Simulation summary

Formula & Space group & Case & Theory & Remark & Result \\
\hline
BiAgP$_2$S$_6$ & P$\bar{1}$ & small electron polaron & r²SCAN+rVV10 & no self-trapped carrier was found & self-trapping energy 0.00 eV \\
Ag5SbS4 & Cmc21 & self-trapped hole & DFT-r2SCAN & no self-trapped carrier was found & self-trapping energy 0.00 eV \\
SnB$_2$O$_3$F$_2$ & P31m & small electron polaron & r²SCAN+rVV10 & - & self-trapping energy 0.71 eV; energy level below the conduction band minimum 1.99 eV; lattice distortion energy 1.28 eV; migration barrier 0.08 eV \\
prilocaine & P$\bar{1}$ & small hole polaron & r²SCAN+rVV10 & - & self-trapping energy 0.20 eV; energy level above the valence band maximum 0.53 eV; lattice distortion energy 0.33 eV; migration barrier 0.12 eV \\